{"compound": "Ag₅Pt₆", "space_group": "C2/m", "method": "DFT-r2SCAN", "unit cell volume [Å³]": 352.9, "number of atoms in the cell": 22}
{"compound": "AgCaLaSSe₂", "space_group": "Cmcm", "method": "r2SCAN+rVV10", "unit cell volume (Z = 4) [Å³]": 596.2}
{"compound": "Fe₂Mn₃Ni₉Pd", "space_group": "Imm2", "method": "DFT-PBEsol", "unit cell volume (Z = 2) [Å³]": 336.9}
{"compound": "OS₄SnSr₃", "space_group": "Pnma", "method": "DFT-r2SCAN", "unit cell volume [Å³]": 941.0, "number of formula units Z": 4}